With HSE06, we obtain for a complex of an interstitial Li atom and a C substitutional on O in α-quartz silica (space group P3221) (remark: the host may rearrange around C_O–Li_i(+3); C_O–Li_i(+3) may not be converged; shallow levels aren't counted) a most positive stable net charge of 3 e. With HSE06, we obtain for a complex of a Ti substitutional on Si and a Be substitutional on Si in 4H-silicon carbide (remark: shallow levels aren't counted) a most positive stable net charge of 0 e and a lowest charge at which the defect is stable of -2 e.